With r2SCAN meta-GGA, we obtain for Hf2ZrGeO8 (Cmmm) a volume of the conventional unit cell of 281.5 Å³ and a number of formula units Z of 2.
With GGA-PBEsol, we obtain for Mo4Cu3Ni3 (P3m1) a volume of the conventional unit cell of 129.9 Å³ and a number of atoms in the cell of 10.
With r2SCAN+rVV10, we obtain for Mg3ZnO2S2 (C2) a volume of the conventional unit cell of 255.3 Å³ and a number of atoms in the cell of 16.
With GGA-PBEsol, we obtain for MgZnO2 (P3m1) a volume of the conventional unit cell of 47.43 Å³ and a number of formula units Z of 1.
Calculations on Ag3Al (P-6m2) with DFT-LDA yield a volume of the conventional unit cell (Z = 1) of 63.07 Å³.
With GGA-PBE, we obtain for Y6AlN7 (C2/m) a volume of the conventional unit cell of 392.6 Å³ and a number of formula units Z of 2.
Calculations on ZrPdAg (P4/nmm) with r2SCAN meta-GGA yield a volume of the conventional unit cell (6 atoms) of 109.4 Å³.
Calculations on Li2PdIn (F-43m) with r2SCAN meta-GGA yield a volume of the conventional unit cell of 256.8 Å³, a number of atoms in the cell of 16 and a volume per atom of 16.05 Å³.
Calculations on rock-salt zinc(II) oxide (Fm-3m) with GGA-PBEsol yield a volume of the conventional unit cell (8 atoms) of 78.08 Å³.
With r2SCAN+rVV10, we obtain for C6H4BrNO (P21/c) a volume of the conventional unit cell of 602.7 Å³ and a number of formula units Z of 4.
With HSE06 hybrid DFT, we obtain for Pt4Ni3PdAu4Ga4 (I4mm) a volume of the conventional unit cell (Z = 2) of 464.4 Å³.
Calculations on NbW2Ta (Immm) with HISS yield a volume of the conventional unit cell of 133.0 Å³ and a number of formula units Z of 2.
Calculations on TaCuAl (I4mm) with WC yield a volume of the conventional unit cell of 86.77 Å³ and a number of formula units Z of 2.
Calculations on HfZrS3Te (P3m1) with HSE06+D3(BJ) yield a volume of the conventional unit cell (6 atoms) of 137.5 Å³.
Calculations on Zn3SSe2 (P3m1) with GGA-PBEsol yield a volume of the conventional unit cell (6 atoms) of 127.9 Å³.
Calculations on CaCoS2O8 (C2/m) with r2SCAN meta-GGA yield a volume of the conventional unit cell of 295.6 Å³, a number of atoms in the cell of 24 and a volume per atom of 12.32 Å³.
With r2SCAN meta-GGA, we obtain for InBi (P6/mmm) a volume of the conventional unit cell of 60.28 Å³ and a number of formula units Z of 1.
With GGA-PBEsol, we obtain for Co4Ni2Pd3 (Immm) a volume of the conventional unit cell of 215.3 Å³ and a number of atoms in the cell of 18.
With CHGNet 0.3.0 (machine-learned potential), we obtain for MnP-type tungsten phosphide (Pnma) a volume of the conventional unit cell of 117.5 Å³ and a number of formula units Z of 4.
Calculations on V4AlGeC2 (P-3m1) with r2SCAN meta-GGA yield a volume of the conventional unit cell of 188.5 Å³, a number of formula units Z of 2 and a volume per atom of 11.78 Å³.
With PET-OMAD-S (machine-learned potential), we obtain for Cu3Al (P63/mmc) a volume of the conventional unit cell (8 atoms) of 95.67 Å³.
Calculations on Lu2ScRhC4 (C2/m) with r2SCAN meta-GGA yield a volume of the conventional unit cell (32 atoms) of 399.0 Å³.
Calculations on InGaAlN3 (P3m1) with SevenNet-l3i5 (machine-learned potential) yield a volume of the conventional unit cell (6 atoms) of 76.51 Å³.
With r2SCAN meta-GGA, we obtain for LaNbSiO (P4/nmm) a volume of the conventional unit cell of 160.9 Å³ and a number of formula units Z of 2.